{"compound": "rhombohedral LuOCl", "space_group": "R-3m", "method": "r²SCAN", "magnetic moment per atom [Bohr magnetons per atom]": 0.0}
{"compound": "hexagonal Tc2CoBe3", "space_group": "P63/mmc", "method": "r²SCAN", "density ρ [g/cc]": 7.80, "energy above the lowest-energy combination of other phases [meV per atom]": -9, "cohesive energy of the solid [eV per atom]": 5.11, "DOS(EF) [per eV per atom]": 0.48}